DFT results

Task: estimate the r2SCAN result for SnSi3C2Ge2 (space group P3m1).
Answer: volume 17.0 Å³ per atom